Task: estimate the r2SCAN+rVV10 with HSE06 band edges result for Ba2ZnAs2(010) [Ibam] grown on NdPdBi(100) [F-43m] (remark: 4f levels left out).
Answer: valence band offset (Ba2ZnAs2 relative to NdPdBi) -1.07 eV and conduction band offset (Ba2ZnAs2 relative to NdPdBi) -0.16 eV

Q: What does r2SCAN+rVV10 with HSE06 band edges give for MgAl2O4(100) [Fd-3m] grown on InGaN2(100) [Pmc2_1] [wurtzite (11-20)]?
A: The valence band offset (MgAl2O4 relative to InGaN2) is -2.56 eV and the conduction band offset (MgAl2O4 relative to InGaN2) is 3.11 eV.

Q: What does r2SCAN+rVV10 with HSE06 band edges give for SrNb2O6(101) [P2_1/c] grown on PdF4(110) [Fdd2]?
A: The valence band offset (SrNb2O6 relative to PdF4) is 1.25 eV and the conduction band offset (SrNb2O6 relative to PdF4) is 2.81 eV.

Task: estimate the r2SCAN+rVV10 with HSE06 band edges result for AgSbF6(110) [Ia-3] grown on MgSe(100) [Fm-3m].
Answer: valence band offset (AgSbF6 relative to MgSe) -2.20 eV and conduction band offset (AgSbF6 relative to MgSe) -1.40 eV

Q: What does r2SCAN+rVV10 with HSE06 band edges give for NiF2(100) [P4_2/mnm] grown on CaF2(110) [Fm-3m]?
A: The valence band offset (NiF2 relative to CaF2) is 1.04 eV and the conduction band offset (NiF2 relative to CaF2) is -2.46 eV.

Q: What does r2SCAN+rVV10 with HSE06 band edges give for BaCu2O2(001) [I4_1/amd] grown on NaInSe2(10-14) [R-3m]?
A: The valence band offset (BaCu2O2 relative to NaInSe2) is 0.16 eV and the conduction band offset (BaCu2O2 relative to NaInSe2) is 0.96 eV.

Q: What does r2SCAN+rVV10 with HSE06 band edges give for La2O2Te(103) [I4/mmm] grown on BaZnF4(010) [Cmc2_1]?
A: The valence band offset (La2O2Te relative to BaZnF4) is 5.37 eV and the conduction band offset (La2O2Te relative to BaZnF4) is 0.82 eV.

Q: What does r2SCAN+rVV10 with HSE06 band edges give for AlSb(110) [F-43m] grown on GaP(110) [F-43m]?
A: The valence band offset (AlSb relative to GaP) is 0.472 eV and the conduction band offset (AlSb relative to GaP) is -0.187 eV.